Simulation summary

formula; symmetry; method; result
HgMg7S6Se2; Cm, monoclinic; DFT (LDA); "volume of the unit cell 753.3 Å³; number of atoms in the cell 32"
RhPd2H2; I4/mmm, tetragonal; DFT-r2SCAN; "volume of the unit cell 98.30 Å³; number of formula units Z 2; volume per atom 9.830 Å³"
Y3Ga2Si3; Cmcm, orthorhombic; DFT-r2SCAN; "volume of the unit cell 653.4 Å³; number of formula units Z 4; volume per atom 20.42 Å³"
InCl; P4/nmm, tetragonal; r2SCAN+rVV10; volume of the unit cell (4 atoms) 113.7 Å³
Ti2Rh5Al; Pbam; DFT-r2SCAN; "volume of the unit cell 222.9 Å³; number of atoms in the cell 16; volume per atom 13.93 Å³"
elpasolite Cs2NaYCl6; -; DFT-PBEsol; volume of the unit cell (40 atoms) 1210 Å³
HfZrGe2O8; I-4m2, tetragonal; SevenNet-0 (machine-learned potential); volume of the unit cell (24 atoms) 289.1 Å³
LiAl3CO3; Cmc2_1, orthorhombic; DFT-r2SCAN; volume of the unit cell (32 atoms) 342.7 Å³
Rh2Sb; Fm-3m; BEEF-vdW; volume of the unit cell (12 atoms) 223.7 Å³
B1 VC; -; DFT (LDA); "volume of the unit cell 69.03 Å³; number of formula units Z 4; volume per atom 8.629 Å³"
TiSiO4; Cmmm, orthorhombic; DFT-PBE; volume of the unit cell (12 atoms) 112.7 Å³
TiSn3SSe7; P3m1; DFT (LDA); "volume of the unit cell 278.6 Å³; number of atoms in the cell 12"
CdBeSSe; P3m1, trigonal; PBEsol+D3(BJ); volume of the unit cell (12 atoms) 240.0 Å³
IrSe2; C2/m, monoclinic; PET-MAD-S 1.6 (machine-learned potential); "volume of the unit cell 353.1 Å³; number of formula units Z 6"
L12 FeNi3; -; DFT-r2SCAN; volume of the unit cell (4 atoms) 43.39 Å³
LiSb; P4/mmm; DFT-r2SCAN; "volume of the unit cell 43.22 Å³; number of atoms in the cell 2"
PdNi6Co3Sn2; P-3m1; DFT-PBEsol; "volume of the unit cell 147.4 Å³; number of formula units Z 1; volume per atom 12.28 Å³"
Ca3TiOS4; Cmcm; DFT-r2SCAN; "volume of the unit cell (144 atoms) 3070 Å³; volume per atom 21.32 Å³"
NbP; Cmcm, orthorhombic; DFT-PBEsol; "volume of the unit cell 119.4 Å³; number of atoms in the cell 8"
CdZnO2; Cmmm, orthorhombic; DFT-PBEsol; "volume of the unit cell 233.4 Å³; number of formula units Z 4"
Ca5MgSe6; P-62m, hexagonal; PET-MAD-S 1.6 (machine-learned potential); volume of the unit cell (Z = 1) 368.8 Å³
TaNb5C2N4; C2/m; DFT-PBE; "volume of the unit cell (24 atoms) 263.5 Å³; volume per atom 10.98 Å³"
MgTa2O6; Amm2; DFT-HSE06; "volume of the unit cell (Z = 2) 308.7 Å³; volume per atom 17.15 Å³"
GaB2; P6/mmm, hexagonal; r2SCAN+D4; volume of the unit cell (Z = 1) 27.61 Å³